[HSE06+D3] C42H22O2N6S8 [P-1]: total spin moment per formula unit = 0.00 μB
[r²SCAN+U] BaCuV2O7 [Pnma]: total spin moment per formula unit = 1.00 μB